Y2NiRu3 (space group R-3m) by r2SCAN -> B_0 166 GPa
Cs2NaYAt6 (space group Fm-3m) by r²SCAN+rVV10 -> Cs 5p orbital occupancy per atom 6.0, occupied Cs 5p band center relative to the valence band maximum -7.99 eV, Y 4d orbital occupancy per atom 1.8, occupied Y 4d band center relative to the valence band maximum -2.14 eV, At 6p orbital occupancy per atom 5.5, occupied At 6p band center relative to the valence band maximum -1.31 eV
NiCoMnTe3 (space group P2_1/m) by r²SCAN+rVV10 -> mean atomic volume 22.5 Å3/atom
Mg3NpO6 (space group R-3) by r²SCAN+U -> ΔE_hull 46 meV atom⁻¹, mass density 5.66 g/cm3
ThPtBi (space group F-43m) by Meep, on r²SCAN+rVV10 -> dense-line contrast of the mask 93.4 %, reticle-induced offset in best focus between two pitches 8.1 nm
PbGe3Si8 (space group P3m1) by PET-OMAD-S (machine-learned potential) -> ΔE_f 0.12 eV per atom
Sr2InF7 (space group P21/c), electrons by r²SCAN + SOC -> maximum S²σ/τ at 300 K 3.1 ×10¹⁰ W/(m K² s), maximum S²σ/τ at 600 K 9.0 ×10¹⁰ W/(m K² s), maximum S²σ/τ at 900 K 16 ×10¹⁰ W/(m K² s)
PdBr2 (space group C2/c) by r²SCAN+rVV10 -> m_e* at 15° from the ab-plane normal 0.38 m₀, electron mass 15° off the a-axis 0.70 m₀, electron effective mass along the b axis 3.1 m₀
tetragonal Ni3P(110)/tetragonal BaHI(001) interface by r²SCAN+rVV10 (remark: this method failed a lab check: work of separation) -> work of separation 0.425 J/m2
Ca5Ga6O14 (space group Cmc2_1), vacant Ga site (VGa), site 8b at 0.24 0.1 0.27 by r²SCAN with HSE06 band edges -> FWHM at 300 K of the luminescence from electron capture by a centre of charge -2 0.71 eV
Ni0.66Hf0.28Si0.06 glass by r2SCAN (remark: a learned potential made the glass) -> ρ 11.2 g/cm3
Tm5Os4Ge10 (space group P4/mbm) by r2SCAN -> average Bader volume of Tm 15.4 Å^3, average Bader volume of Os 22.2 Å^3, average Bader volume of Ge 19.1 Å^3